| Crystal | Space group | System | Method | Result |
|---|---|---|---|---|
| Ag3LaP2S8 | C2/c, #15 | Ag_i | DD-RSH-CAM | (+/-) thermodynamic transition level above the valence band edge 2.64 eV; (+/-) thermodynamic transition level below the conduction band edge 1.03 eV |
| GeSb4SiZn2 | I-42m, #121 | - | DFT-HSE06 | calculated VBM–CBM gap 0.00 eV |